| compound | symmetry | theory | result |
|---|---|---|---|
| Sn2Ge2STe3 | R3m | GGA-PBEsol | conventional cell volume (hexagonal axes) 641.3 Å³; number of formula units Z 3 |
| Ag1 Ba2 O4 Y1 | #123 | PET-OMat-S (machine-learned potential) | conventional cell volume 165.5 Å³; number of atoms in the cell 8 |
| Zr3Ru3V2Si | P-6 | GGA-PBE | conventional cell volume (Z = 1) 149.5 Å³ |
| Cr1 Ge2 Hf2 N8 Ta1 | #17 | GGA-PBEsol | conventional cell volume (Z = 2) 314.2 Å³; volume per atom 11.22 Å³ |
| WC-type molybdenum monocarbide | - | r²SCAN | conventional cell volume 20.70 Å³; number of atoms in the cell 2 |
| Be2 Mg2 Se1 Te3 | #160 | HSE | conventional cell volume (hexagonal axes, 24 atoms) 624.7 Å³; volume per atom 26.03 Å³ |
| B2 Nb2 W1 | #127 | r²SCAN | conventional cell volume (Z = 2) 122.6 Å³; volume per atom 12.26 Å³ |
| Be1 Ga3 Ir4 | #123 | r²SCAN | conventional cell volume 104.6 Å³; number of atoms in the cell 8 |